{"compound": "Ta4V3Rh", "space_group": "P4/mmm", "system": "Ti_V defect (site 3 of 3), substituted fraction x = 1/12", "method": "DFT-r2SCAN", "substitution energy [eV]": 0.41}